Computed values

According to DFT (r2SCAN), monoclinic MnAsSe (P21/c) has a shear modulus μ of 28.5 GPa, an elastic modulus (E) of 75.1 GPa, a Poisson coefficient of 0.32, a mass density of 5.51 g/cm³, a bulk modulus of elasticity of 67.2 GPa and an A^U of 0.31. At the DFT (r2SCAN) level, KCa2(HPO4)(H2PO4)3·2H2O (P1) shows a powder SHG coefficient of 0.18 pm/V, a maximum second-order NLO coefficient d for co-polarized fundamental and SH waves of 0.38 pm/V and a Miller's ratio of 0.068 pm/V.